According to r²SCAN+rVV10 with HSE06 band edges, AlN (112̄0) [P6₃mc] on KDyS₂ (101̄4) [R3̄m] (remark: 4f levels left out) has a valence offset (film less substrate) of -0.559 eV and a conduction offset (film less substrate) of 1.92 eV. At the r²SCAN+rVV10 with HSE06 band edges level, AgInSe₂ (110) [I4̄2d] on Ga₄GeO₈ (001) [C2/m] shows a valence offset (film less substrate) of 2.61 eV and a conduction offset (film less substrate) of -0.758 eV. According to r²SCAN+rVV10 with HSE06 band edges, ZrCoBi (110) [F4̄3m] on FeSi (110) [P2₁3] has a valence offset (film less substrate) of -0.45 eV and a conduction offset (film less substrate) of -0.61 eV. According to r²SCAN+rVV10 with HSE06 band edges, InS (100) [Pnnm] on TiO₂ (101) [I4₁/amd] has a valence offset (film less substrate) of 0.10 eV and a conduction offset (film less substrate) of -1.61 eV.